{"formula": "Fe₃Hf₄Mn", "sg": "P4/mmm", "xc": "HSE06", "volume of the conventional unit cell [Å³]": 124.5, "number of formula units Z": 1, "volume per atom [Å³]": 15.57}
{"formula": "CdNa₂S₄Si", "sg": "I4̄2m", "xc": "HSE06", "volume of the conventional unit cell [Å³]": 388.8, "number of atoms in the cell": 16}